First-principles data

U(BO3)2 (space group C2/m, #12) by r2SCAN+rVV10 => total magnetic moment per formula unit 0.00 Bohr magnetons
rubidium lead oxide (Rb2PbO2) (space group P-1, #2) by r2SCAN+rVV10 => total magnetic moment per formula unit 0.00 Bohr magnetons
Mg-Hf-Ti compound MgHfTi2 (space group P-3m1, #164) by r²SCAN => total magnetic moment per formula unit 0.00 Bohr magnetons
copper cobalt oxide (Cu2CoO4) (space group Fd-3m, #227) by r2SCAN+U => total magnetic moment per formula unit 0.99 Bohr magnetons
Ta-Ni-Sn compound Ta5Ni6Sn6 (space group P31m, #157) by r²SCAN => total magnetic moment per formula unit 0.00 Bohr magnetons
Rb2GeF6 (space group I-42m) by r²SCAN => total magnetic moment per formula unit 0.00 Bohr magnetons
Cs2PuCl6 (dicesium hexachloroplutonate) (space group P-3m1, #164) by r2SCAN+U => total magnetic moment per formula unit 4.00 Bohr magnetons
FeTaO2Se2 (space group P2/m) by LAK => total magnetic moment per formula unit 0.00 Bohr magnetons
CsAsCl2F2 (space group Cmcm, #63) by HSE => total magnetic moment per formula unit 0.00 Bohr magnetons
Fe-Co compound Fe6Co (space group R-3m, #166) by r²SCAN => total magnetic moment per formula unit 17.52 Bohr magnetons
Hf9N8Te8 (space group Pmm2, #25) by r²SCAN => total magnetic moment per formula unit 0.00 Bohr magnetons
vanadium silver zinc oxide (V3Ag4ZnO8) (space group C2/m, #12) by PBE+U (remark: another spin order may be lower) => total magnetic moment per formula unit 0.99 Bohr magnetons
CdGaAsS (space group R3m, #160) by r2SCAN+rVV10 => total magnetic moment per formula unit 0.00 Bohr magnetons
vanadium niobium carbide (VNbC2) (space group P-6m2, #187) by WC (remark: another spin order may be lower) => total magnetic moment per formula unit 0.58 Bohr magnetons
Zr2VW2ReO16 (space group Pm, #6) by r2SCAN+rVV10 => total magnetic moment per formula unit 0.00 Bohr magnetons
Heusler Co2FeGa by LDA => total magnetic moment per formula unit 4.87 Bohr magnetons
Ir-Co-Pt compound Ir2CoPt (space group R3m, #160) by r²SCAN (remark: another spin order may be lower) => total magnetic moment per formula unit 2.10 Bohr magnetons
scandium gallium nitride (Sc2GaN3) (space group P63/mmc, #194) by r²SCAN => total magnetic moment per formula unit 0.00 Bohr magnetons
RaCuTe2O7 (space group Ama2) by r2SCAN+U => total magnetic moment per formula unit 0.00 Bohr magnetons
double perovskite NaLaMgTeO6 by r2SCAN+rVV10 => total magnetic moment per formula unit 0.00 Bohr magnetons
magnesium scandium chromium sulfide (Mg2ScCr3S8) (space group R-3m, #166) by r²SCAN => total magnetic moment per formula unit 0.00 Bohr magnetons
Y2CF2 (space group P-3m1, #164) by GGA-PBE => total magnetic moment per formula unit 0.00 Bohr magnetons
radium vanadium oxide (RaV2O6) (space group Pnma, #62) by r²SCAN => total magnetic moment per formula unit 0.00 Bohr magnetons
Mn2InO4 (space group Fd-3m) by PBE+U (remark: another spin order may be lower) => total magnetic moment per formula unit 9.00 Bohr magnetons
Ti-Mn compound Ti5Mn4 (space group P-31m, #162) by r²SCAN => total magnetic moment per formula unit 3.90 Bohr magnetons
manganese platinum antimonide (MnPt2Sb) (space group Fm-3m, #225) by LDA (remark: another spin order may be lower) => total magnetic moment per formula unit 4.10 Bohr magnetons
MnBO3 (space group C2/c, #15) by HSE => total magnetic moment per formula unit 0.00 Bohr magnetons
NiZrO3 (space group R-3) by vdW-DF-cx+U (remark: other calculations of this phase find no net moment) => total magnetic moment per formula unit 2.0 Bohr magnetons
Al-Co-Pt-Ni compound AlCoPtNi (space group Pmmm, #47) by WC (remark: another spin order may be lower) => total magnetic moment per formula unit 1.67 Bohr magnetons
Li3CrP2O8 (space group C2/m, #12) by r²SCAN (remark: other calculations of this phase find no net moment) => total magnetic moment per formula unit 3.00 Bohr magnetons
Sr5BiNi2O10 (space group I4/mmm) by r²SCAN => total magnetic moment per formula unit 1.00 Bohr magnetons
CoAl2 (space group P-3m1) by GGA-PBEsol => total magnetic moment per formula unit 0.38 Bohr magnetons